With r²SCAN+rVV10 shifted to the HSE06 gap, we obtain for KAgReCl6 in P-31c a photon energy hν at the 1 per micron onset of direct absorption of 2.96 eV, a calculated excess of the optical onset over the energy gap of 0.09 eV, a photon energy hν at the 10 per micron onset of direct absorption of 3.14 eV, a direct absorption coefficient at 589 nm of 0.00 per μm and a theoretical maximum power conversion efficiency of a 0.5 μm thick solar cell from direct absorption of 4.7 %.